DFT results

Cu2CdO3 (space group Pmmn) by r2SCAN meta-GGA → total spin moment 0.00 μB per formula unit
KYCdTe3 (space group Cmcm) by HSE06 hybrid DFT → total magnetization per formula unit 0.00 Bohr magnetons